Calculated properties

We ran r²SCAN+rVV10 on C4H4N6O4 in P21/c and found that its energy above the hull (EAH) is 463 meV atom⁻¹, its cohesive energy Ec is 4.64 eV atom⁻¹ and its mass density is 1.93 g/cc.

When MnO7P2 in P-1 is calculated with r²SCAN+U, the energy above the hull (EAH) is 9 meV atom⁻¹ and the mass density is 3.14 g/cc.